Simulation summary

crystal	symmetry	functional	result
Cu9Ti	C2/m	EAM (force field)	unit-cell volume 247.4 Å³; number of formula units Z 2
Au4SrCTe	R3m	AM05	unit cell volume (hexagonal axes) 438.2 Å³; number of atoms in the cell 21; volume per atom 20.87 Å³
AlBiTiScO6	R3	PBEsol	unit cell volume (hexagonal axes, Z = 3) 338.8 Å³
ZrN	P63/mmc	PET-MAD-S 1.6 (machine-learned potential)	unit cell volume (Z = 2) 48.07 Å³
barium cyanamide	R-3m	LDA	cell volume V (hexagonal axes, 12 atoms) 231.2 Å³
CuPd(CN)4	Cmcm	r2SCAN+rVV10	cell volume 640.8 Å³; number of formula units Z 4
AlCu5Pt4	P-1	r2SCAN	conventional cell volume 132.3 Å³; number of atoms in the cell 10
C15 CaAl2	Fd-3m	HSE06	conventional cell volume 515.0 Å³; number of formula units Z 8